First-principles data

tetragonal SnPd9Sb2 (P4/mmm); r²SCAN; number of 5s electrons per antimony atom in filled states: 1.6; EF-referenced center of mass of the occupied Sb 5s partial DOS: -10.14 eV; number of 5p electrons per antimony atom in filled states: 3.1; EF-referenced center of mass of the occupied Sb 5p partial DOS: -5.06 eV
tetragonal PtLa2O2 (I4/mmm); r²SCAN; number of 2p electrons per oxygen atom in filled states: 4.6; oxygen 2p band centre (filled states only, valence band top at zero): -3.00 eV
triclinic C17H16BrClN2Pt (P-1); r2SCAN+rVV10; number of 2p electrons per carbon atom in filled states: 2.8; carbon 2p band centre (filled states only, valence band top at zero): -5.16 eV; number of 4p electrons per bromine atom in filled states: 5.0; bromine 4p band centre (filled states only, valence band top at zero): -2.80 eV; number of 3p electrons per chlorine atom in filled states: 5.6; chlorine 3p band centre (filled states only, valence band top at zero): -1.77 eV
rhombohedral Al4PtLaGe2 (R-3m); r²SCAN; number of 5d electrons per lanthanum atom in filled states: 2.0; EF-referenced center of mass of the occupied La 5d partial DOS: -2.69 eV; number of 4f electrons per lanthanum atom in filled states: 0.2; EF-referenced center of mass of the occupied La 4f partial DOS: -1.66 eV; number of 5d electrons per platinum atom in filled states: 9.0; EF-referenced center of mass of the occupied Pt 5d partial DOS: -4.69 eV
monoclinic C18H16N2S3 (C2/c); r2SCAN+rVV10; number of 2p electrons per carbon atom in filled states: 2.8; carbon 2p band centre (filled states only, valence band top at zero): -4.93 eV; number of 1s electrons per hydrogen atom in filled states: 0.7; hydrogen 1s band centre (filled states only, valence band top at zero): -5.64 eV; number of 2p electrons per nitrogen atom in filled states: 3.6; nitrogen 2p band centre (filled states only, valence band top at zero): -3.70 eV
rhombohedral Au2Rh7La3 (R-3m); r²SCAN; number of 5d electrons per gold atom in filled states: 9.5; EF-referenced center of mass of the occupied Au 5d partial DOS: -4.85 eV
tetragonal SnAu3Sr2Ge4 (P-4m2); r²SCAN; number of 4s electrons per germanium atom in filled states: 1.6; EF-referenced center of mass of the occupied Ge 4s partial DOS: -8.51 eV; number of 4p electrons per germanium atom in filled states: 3.1; EF-referenced center of mass of the occupied Ge 4p partial DOS: -3.31 eV
Hf6NiTe2 (P-62m); r²SCAN; number of 5p electrons per tellurium atom in filled states: 4.1; EF-referenced center of mass of the occupied Te 5p partial DOS: -5.56 eV
rhombohedral AlCu2Sr (R3m); r²SCAN; number of 3d electrons per copper atom in filled states: 9.8; EF-referenced center of mass of the occupied Cu 3d partial DOS: -3.17 eV; number of 3p electrons per aluminum atom in filled states: 3.1; EF-referenced center of mass of the occupied Al 3p partial DOS: -2.30 eV
LaIr5Si2 (Immm); r²SCAN; number of 5d electrons per lanthanum atom in filled states: 2.2; EF-referenced center of mass of the occupied La 5d partial DOS: -3.00 eV; number of 4f electrons per lanthanum atom in filled states: 0.2; EF-referenced center of mass of the occupied La 4f partial DOS: -1.81 eV; number of 5d electrons per iridium atom in filled states: 8.0; EF-referenced center of mass of the occupied Ir 5d partial DOS: -3.03 eV
rhombohedral SnTi3Y4O14 (R-3m); r²SCAN; number of 5p electrons per tin atom in filled states: 0.9; tin 5p band centre (filled states only, valence band top at zero): -3.84 eV; number of 2p electrons per oxygen atom in filled states: 4.9; oxygen 2p band centre (filled states only, valence band top at zero): -2.14 eV
CrGa12Al6 (P-1); r²SCAN; number of 3p electrons per aluminum atom in filled states: 2.0; EF-referenced center of mass of the occupied Al 3p partial DOS: -4.40 eV
tetragonal GaAu2BaGe (P4/nmm); r²SCAN; number of 4p electrons per gallium atom in filled states: 2.5; EF-referenced center of mass of the occupied Ga 4p partial DOS: -3.01 eV; number of 4s electrons per germanium atom in filled states: 1.7; EF-referenced center of mass of the occupied Ge 4s partial DOS: -8.22 eV; number of 4p electrons per germanium atom in filled states: 3.1; EF-referenced center of mass of the occupied Ge 4p partial DOS: -2.93 eV
orthorhombic SnAu2Sc3 (Cmmm); r²SCAN; number of 3d electrons per scandium atom in filled states: 1.9; EF-referenced center of mass of the occupied Sc 3d partial DOS: -2.33 eV; number of 5d electrons per gold atom in filled states: 9.6; EF-referenced center of mass of the occupied Au 5d partial DOS: -5.18 eV; number of 5s electrons per tin atom in filled states: 1.5; EF-referenced center of mass of the occupied Sn 5s partial DOS: -8.06 eV
EuLuSi4N7 (P63mc); r²SCAN; number of 4f electrons per lutetium atom in filled states: 14; lutetium 4f band centre (filled states only, valence band top at zero): -4.78 eV; number of 3p electrons per silicon atom in filled states: 1.1; silicon 3p band centre (filled states only, valence band top at zero): -7.54 eV; number of 2p electrons per nitrogen atom in filled states: 4.4; nitrogen 2p band centre (filled states only, valence band top at zero): -5.91 eV
rhombohedral ZrRb2Te3O12 (R-3m); r²SCAN; number of 4p electrons per rubidium atom in filled states: 6.0; rubidium 4p band centre (filled states only, valence band top at zero): -8.56 eV; number of 4d electrons per zirconium atom in filled states: 1.8; zirconium 4d band centre (filled states only, valence band top at zero): -3.04 eV; number of 5s electrons per tellurium atom in filled states: 0.6; tellurium 5s band centre (filled states only, valence band top at zero): -9.65 eV
rhombohedral Ni3Mg2Sb (R-3m); r²SCAN; number of 3d electrons per nickel atom in filled states: 9.0; EF-referenced center of mass of the occupied Ni 3d partial DOS: -1.89 eV; number of 5s electrons per antimony atom in filled states: 1.6; EF-referenced center of mass of the occupied Sb 5s partial DOS: -11.08 eV; number of 5p electrons per antimony atom in filled states: 4.0; EF-referenced center of mass of the occupied Sb 5p partial DOS: -5.03 eV
monoclinic Co2CsP6O18 (C2/m); r2SCAN+U; number of 2p electrons per oxygen atom in filled states: 4.9; EF-referenced center of mass of the occupied O 2p partial DOS: -4.09 eV
monoclinic calcium metaborate (Cc); r²SCAN; number of 2p electrons per boron atom in filled states: 1.1; boron 2p band centre (filled states only, valence band top at zero): -4.97 eV; number of 2p electrons per oxygen atom in filled states: 5.0; oxygen 2p band centre (filled states only, valence band top at zero): -2.74 eV
orthorhombic Fe4Nd2Ba2O11 (Cmmm); r2SCAN+U; number of 2p electrons per oxygen atom in filled states: 5.2; oxygen 2p band centre (filled states only, valence band top at zero): -2.55 eV
Ti6IrSn (Amm2); r²SCAN; number of 5p electrons per tin atom in filled states: 3.3; EF-referenced center of mass of the occupied Sn 5p partial DOS: -3.16 eV
Bi2NiZrO6 (P21/c); r2SCAN+U; number of 6s electrons per bismuth atom in filled states: 1.8; bismuth 6s band centre (filled states only, valence band top at zero): -8.27 eV; number of 6p electrons per bismuth atom in filled states: 1.3; bismuth 6p band centre (filled states only, valence band top at zero): -3.97 eV; number of 3d electrons per nickel atom in filled states: 8.2; nickel 3d band centre (filled states only, valence band top at zero): -2.88 eV
trigonal RuGd6Si2S14 (P3); r²SCAN; number of 5d electrons per gadolinium atom in filled states: 1.8; number of 4f electrons per gadolinium atom in filled states: 7.1; gadolinium 4f band centre (filled states only, valence band top at zero): -5.19 eV; number of 4d electrons per ruthenium atom in filled states: 7.0; ruthenium 4d band centre (filled states only, valence band top at zero): -1.62 eV; number of 3p electrons per silicon atom in filled states: 2.2
cubic Ga5ZnO8 (F-43m); r²SCAN; number of 2p electrons per oxygen atom in filled states: 5.0; EF-referenced center of mass of the occupied O 2p partial DOS: -7.34 eV